- kosmochlor (NaCrSi₂O₆): r2SCAN+U phonon mean free path at 50% cumulative lattice thermal conductivity at 300 K (BTE, r2SCAN+U) 39.8 nm, four-phonon scattering fraction for heat-carrying modes at 300 K from the Boltzmann transport equation with r2SCAN+U 12.6 %